Calculated properties

Calculations on tetragonal ordered In$_{0.2}$Al$_{0.8}$Sb$_{0.6}$As$_{0.4}$ (space group I$\bar{4}$m2, no. 119) with hybrid DFT (HSE06) yield a lowest zone-centre optic mode frequency (negative when imaginary) of 52.05 cm⁻¹. Calculations on chalcopyrite AgTlSe2 (space group I-42d) with DFT-PBEsol yield a lowest zone-centre optic mode frequency (negative when imaginary) of 26.98 cm⁻¹.